Simulation summary

With r2SCAN+rVV10, we obtain for orthorhombic RbTlAu2I4 in #23 a hole effective mass along the c axis of 1.3 m_e, a hole eff. mass (a direction) of 1.7 m_e and a hole effective mass along the b axis of 1.7 m_e.
With r2SCAN, we obtain for monoclinic Na3Nd2TbS6 in #12 an effective mass of holes along c* of 1.0 m_e, a hole effective mass along the b axis of 1.7 m_e and a hole eff. mass (a direction) of 1.7 m_e.
With r2SCAN+U, we obtain for orthorhombic TbNi(SO4)(OH)3 in #62 a hole effective mass along the b axis of 4.5 m_e, a hole effective mass along the c axis of 30 m_e and a hole eff. mass (a direction) of 33 m_e.
Calculations on Ga2(HPO3)3 in P63/m with r2SCAN yield an in-plane (ab) hole effective mass of 35 m_e and a hole effective mass along the c axis of 2.9 m_e.
Calculations on monoclinic CaAl2SiO6 in #14 with r2SCAN yield a hole effective mass along the b axis of 1.9 m_e and a hole effective mass along the c axis of 5.0 m_e.
With r2SCAN, we obtain for CsRe3O6F10 in P-1 a valence-band hole effective mass at an angle of 9° to c of 33 m_e.
With r2SCAN+U, we obtain for Mn3VO8 in Cmc21 a hole eff. mass (a direction) of 10 m_e, a hole effective mass along the c axis of 10 m_e and a hole effective mass along the b axis of 29 m_e.
Calculations on C9H10HoN3O9 in P-1 with r2SCAN+rVV10 yield a hole effective mass along the c axis of 2.8 m_e and a hole effective mass at 3° from the normal to the bc plane of 27 m_e.
With r2SCAN, we obtain for monoclinic Ca2ScF7 in #14 a hole effective mass at 6° from the normal to the bc plane of 24 m_e.
Calculations on Ba4OBr6 in P63mc with r2SCAN+rVV10 yield an in-plane (ab) hole effective mass of 8.4 m_e and a hole effective mass along the c axis of 22 m_e.
Calculations on orthorhombic Cu3I2Cl in #44 with r2SCAN+rVV10 yield a hole eff. mass (a direction) of 0.54 m_e, a hole effective mass along the c axis of 1.2 m_e and a hole effective mass along the b axis of 2.9 m_e.
With r2SCAN+rVV10, we obtain for CHO in P-1 a valence-band hole effective mass at an angle of 2° to c of 2.1 m_e.
With r2SCAN+rVV10, we obtain for Ba2Ca2As2O in I4/mmm an in-plane (ab) hole effective mass of 0.24 m_e and a hole effective mass along the c axis of 1.9 m_e.
Calculations on Sr2PtCl8 in C2/m with r2SCAN+rVV10 yield a hole effective mass along the c axis of 1.7 m_e, a hole effective mass along the b axis of 3.3 m_e and a hole eff. mass (a direction) of 22 m_e.
With r2SCAN+U, we obtain for orthorhombic SrCoO3 in #33 a hole effective mass along the c axis of 3.8 m_e and a hole eff. mass (a direction) of 6.9 m_e.
Calculations on Cs2HF in R-3m with r2SCAN+rVV10 yield an in-plane (ab) hole effective mass of 8.2 m_e and a hole effective mass along the c axis of 15 m_e.
With r2SCAN, we obtain for monoclinic La2ONCl in #12 a hole effective mass along the b axis of 0.99 m_e, a hole eff. mass (a direction) of 3.7 m_e and an effective mass of holes along c* of 15 m_e.
With r2SCAN+U, we obtain for LiCr2TiO6 in P1 a valence-band hole effective mass at an angle of 23° to c of 1.9 m_e, a hole effective mass mh* at 22° from the b* axis of 3.4 m_e and a hole band mass in a direction inclined at 21° to [100] of 8.8 m_e.
With r2SCAN, we obtain for monoclinic Na3Mg2TcO6 in #12 a hole effective mass along the b axis of 2.5 m_e, a hole effective mass at 6° from the normal to the bc plane of 3.9 m_e and a valence-band hole effective mass at an angle of 6° to c of 8.0 m_e.
Calculations on rhombohedral KTlGa2Br8 in #148 with r2SCAN+rVV10 yield an in-plane (ab) hole effective mass of 13 m_e and a hole effective mass along the c axis of 6.1 m_e.
Calculations on monoclinic Pt2TiS6 in #12 with r2SCAN+rVV10 yield a hole effective mass at 7° from the normal to the ab plane of 0.88 m_e, a hole effective mass along the b axis of 1.4 m_e and a hole band mass in a direction inclined at 7° to [100] of 4.2 m_e.
Calculations on orthorhombic Pb6LaO7Br in #63 with r2SCAN+rVV10 yield a hole eff. mass (a direction) of 0.97 m_e and a hole effective mass along the c axis of 1.1 m_e.
With r2SCAN+rVV10, we obtain for SrBi2Te4 in Cmcm a hole effective mass along the c axis of 0.36 m_e, a hole effective mass along the b axis of 0.78 m_e and a hole eff. mass (a direction) of 1.0 m_e.
Calculations on rhombohedral BaNi3V2O8(OH)2 in #166 with r2SCAN+U yield an in-plane (ab) hole effective mass of 5.0 m_e.
Calculations on triclinic CrPuO4(OH)2 in #2 with r2SCAN yield a hole mass along an axis tilted 8° from [1−11] of 0.82 m_e, a hole mass along an axis tilted 11° from [1−1−1] of 1.9 m_e and a hole mass along an axis tilted 10° from [11−1] of 2.0 m_e.
With r2SCAN, we obtain for Ca7ZrN6 in Ibam a hole effective mass along the c axis of 2.6 m_e, a hole eff. mass (a direction) of 3.1 m_e and a hole effective mass along the b axis of 3.3 m_e.
Calculations on tetragonal GaAlTeO6 in #102 with r2SCAN yield an in-plane (ab) hole effective mass of 1.3 m_e and a hole effective mass along the c axis of 1.9 m_e.
With r2SCAN+U, we obtain for LiVF3 in R3c an in-plane (ab) hole effective mass of 14 m_e and a hole effective mass along the c axis of 11 m_e.
With r2SCAN, we obtain for monoclinic Li2NbOF5 in #5 a hole eff. mass (a direction) of 10 m_e and a hole effective mass along the b axis of 15 m_e.
Calculations on monoclinic ZnMnF5 in #14 with r2SCAN+U yield a hole effective mass along the b axis of 18 m_e and a hole effective mass at 6° from the normal to the ab plane of 29 m_e.
With r2SCAN+rVV10, we obtain for monoclinic CsRb3Ag2As2 in #6 a hole effective mass at 3° from the normal to the bc plane of 2.3 m_e, a valence-band hole effective mass at an angle of 3° to c of 3.7 m_e and a hole effective mass along the b axis of 5.2 m_e.
Calculations on LaAcMgO4 in Cmcm with r2SCAN yield a hole effective mass along the b axis of 0.71 m_e, a hole effective mass along the c axis of 4.4 m_e and a hole eff. mass (a direction) of 6.0 m_e.